First-principles data

Task: estimate the r²SCAN+rVV10 result for In₃BF₆ (Cmcm) (remark: has imaginary modes).
Answer: largest imaginary phonon frequency -46 cm⁻¹, ω_max 1129 cm⁻¹ and frequency of the uppermost LO branch as q → 0 1129 cm⁻¹

Q: What does r²SCAN give for CuY₂O₄ (Cmce) (remark: has imaginary modes)?
A: The largest imaginary phonon frequency is -25 cm⁻¹ and the ω_max is 622 cm⁻¹.

Task: estimate the r²SCAN+U result for wolframite-type FeVO4 (P2/c) (remark: has imaginary modes).
Answer: largest imaginary phonon frequency -40 cm⁻¹ and ω_max 851 cm⁻¹

Q: What does r²SCAN give for SrZnGe2O6 (C2/c) (remark: has imaginary modes)?
A: The largest imaginary phonon frequency is -18 cm⁻¹, the ω_max is 887 cm⁻¹ and the frequency of the uppermost LO branch as q → 0 is 887 cm⁻¹.

Q: What does r²SCAN give for CaTiP₂O₈ (C2/m) (remark: has imaginary modes)?
A: The largest imaginary phonon frequency is -64 cm⁻¹, the ω_max is 1219 cm⁻¹ and the frequency of the uppermost LO branch as q → 0 is 1219 cm⁻¹.

Q: What does r²SCAN give for ZnSbBO₅ (C2/c) (remark: has imaginary modes)?
A: The largest imaginary phonon frequency is -84 cm⁻¹, the ω_max is 1064 cm⁻¹ and the frequency of the uppermost LO branch as q → 0 is 1064 cm⁻¹.

Task: estimate the r²SCAN+rVV10 result for AsSe (P3̄m1) (remark: has imaginary modes).
Answer: largest imaginary phonon frequency -48 cm⁻¹

Task: estimate the r²SCAN result for BiK₃F₇ (Cm) (remark: has imaginary modes).
Answer: largest imaginary phonon frequency -25 cm⁻¹

Task: estimate the r²SCAN+rVV10 result for C₄H₁₆I₄N₂O₂Sn (P2₁/c) (remark: has imaginary modes).
Answer: largest imaginary phonon frequency -10 cm⁻¹ and ω_max 3626 cm⁻¹

Q: What does r²SCAN+rVV10 give for In₂S₃ (Cm) (remark: has imaginary modes)?
A: The largest imaginary phonon frequency is -18 cm⁻¹, the ω_max is 334 cm⁻¹ and the frequency of the uppermost LO branch as q → 0 is 330 cm⁻¹.

Q: What does r²SCAN+rVV10 give for SrSb₂Se₄ (Cmcm) (remark: has imaginary modes)?
A: The largest imaginary phonon frequency is -56 cm⁻¹.

Task: estimate the r²SCAN+rVV10 result for SrYAgTeSe2 (Cmcm) (remark: has imaginary modes).
Answer: largest imaginary phonon frequency -24 cm⁻¹, ω_max 211 cm⁻¹ and frequency of the uppermost LO branch as q → 0 211 cm⁻¹

Q: What does r²SCAN+rVV10 give for FeRbS₂ (Immm) (remark: has imaginary modes)?
A: The largest imaginary phonon frequency is -13 cm⁻¹, the ω_max is 409 cm⁻¹ and the frequency of the uppermost LO branch as q → 0 is 402 cm⁻¹.

Task: estimate the r²SCAN result for Cu₆BaAs₂ (P4/mmm) (remark: has imaginary modes).
Answer: largest imaginary phonon frequency -29 cm⁻¹ and ω_max 271 cm⁻¹

Q: What does r²SCAN give for Ag₆TeF₁₂ (R3̄) (remark: has imaginary modes)?
A: The largest imaginary phonon frequency is -115 cm⁻¹.

Task: estimate the r²SCAN+U+rVV10 result for FeTl₃Cl₅ (I422) (remark: has imaginary modes).
Answer: largest imaginary phonon frequency -30 cm⁻¹, ω_max 320 cm⁻¹ and frequency of the uppermost LO branch as q → 0 316 cm⁻¹

Task: estimate the r²SCAN result for Y₂Ba₉Si₆O₂₄ (R3̄) (remark: has imaginary modes).
Answer: largest imaginary phonon frequency -22 cm⁻¹, ω_max 1061 cm⁻¹ and frequency of the uppermost LO branch as q → 0 1060 cm⁻¹

Task: estimate the r²SCAN result for Ca2O(SO4) (C2/m) (remark: has imaginary modes).
Answer: largest imaginary phonon frequency -41 cm⁻¹, ω_max 1238 cm⁻¹ and frequency of the uppermost LO branch as q → 0 1238 cm⁻¹

Q: What does r²SCAN give for Ba3Ti2S7 (I4/mmm) (remark: has imaginary modes)?
A: The largest imaginary phonon frequency is -100 cm⁻¹.

Q: What does r²SCAN give for NbCa₃O₆ (P2₁/c) (remark: has imaginary modes)?
A: The largest imaginary phonon frequency is -286 cm⁻¹.

Task: estimate the r²SCAN result for Zn2TiO4 (Imma) (remark: has imaginary modes).
Answer: largest imaginary phonon frequency -22 cm⁻¹, ω_max 732 cm⁻¹ and frequency of the uppermost LO branch as q → 0 732 cm⁻¹

Task: estimate the r²SCAN result for KBaVO4 (Pnma) (remark: has imaginary modes).
Answer: largest imaginary phonon frequency -14 cm⁻¹, ω_max 912 cm⁻¹ and frequency of the uppermost LO branch as q → 0 910 cm⁻¹

Task: estimate the r²SCAN result for Sr2AuO3 (Immm) (remark: has imaginary modes).
Answer: largest imaginary phonon frequency -437 cm⁻¹

Task: estimate the r²SCAN+U result for Sr3Fe2PdO9 (P-3m1) (remark: has imaginary modes).
Answer: largest imaginary phonon frequency -117 cm⁻¹

Task: estimate the r²SCAN result for Ruddlesden–Popper Ti₃La₂K₂O₁₀ (remark: has imaginary modes).
Answer: largest imaginary phonon frequency -186 cm⁻¹, ω_max 884 cm⁻¹ and frequency of the uppermost LO branch as q → 0 884 cm⁻¹

Q: What does r²SCAN give for Sn₄SrBa₃O₁₂ (Pmmm) (remark: has imaginary modes)?
A: The largest imaginary phonon frequency is -86 cm⁻¹ and the ω_max is 782 cm⁻¹.

Task: estimate the r²SCAN+rVV10 result for DyPo (Fm3̄m) (remark: has imaginary modes).
Answer: largest imaginary phonon frequency -37 cm⁻¹ and ω_max 129 cm⁻¹

Task: estimate the r²SCAN result for BaSrCaWO6 (F-43m) (remark: has imaginary modes).
Answer: largest imaginary phonon frequency -150 cm⁻¹ and ω_max 861 cm⁻¹

Task: estimate the r²SCAN result for RuInBa₂O₆ (P3̄m1) (remark: has imaginary modes).
Answer: largest imaginary phonon frequency -80 cm⁻¹ and ω_max 796 cm⁻¹

Q: What does r²SCAN+rVV10 give for Ag₃TeSe₃Br (R3m) (remark: has imaginary modes)?
A: The largest imaginary phonon frequency is -19 cm⁻¹ and the ω_max is 238 cm⁻¹.